| Compound | Symmetry | Case | Theory | Frequency below which heat is carried (50%) [cm-1] | Frequency below which heat is carried (90%) [cm-1] |
|---|---|---|---|---|---|
| HfGe$_2$ | Cmcm | at 600 K | DFT (r2SCAN) | 89 | 160 |